First-principles data

r²SCAN run on Mg-Rh-Sn compound Mg2Rh3Sn2 (space group R-3m) finished: reflectance (λ = 450 nm) = 40 %, reflectance (λ = 550 nm) = 53 %, reflectance (λ = 633 nm) = 58 %, reflectance (λ = 650 nm) = 59 %
r²SCAN run on iron cobalt silicide (Fe3Co3Si2) (space group Pmmm) finished: reflectance (λ = 450 nm) = 51 %, reflectance (λ = 550 nm) = 54 %, reflectance (λ = 633 nm) = 55 %, reflectance (λ = 650 nm) = 55 %